Computed values

compound  symmetry  theory  total spin magnetisation (μ₀M_spin) [T]  lab value
Li3MnO4  Pmn21  r2SCAN + spin-orbit coupling  0.28  -
Fe3Co  P2/m  r2SCAN + spin-orbit coupling  2.50  Fe3Co (phase not stated): saturation magnetisation = 2.504 T (298 K)
Ni2FeAl  I4/mmm  r2SCAN + spin-orbit coupling  1.00  -
CeCo9Ge4  I4/mcm  r2SCAN + spin-orbit coupling  0.88  -
VFe3Co  P21/m  r2SCAN + spin-orbit coupling  1.58  -
MnNi2PdPt  P21/m  r2SCAN + spin-orbit coupling  1.08  -
NiPt3Al  Cmcm  r2SCAN + spin-orbit coupling  0.20  -
K2VCl6  Immm  r2SCAN + spin-orbit coupling  0.05  -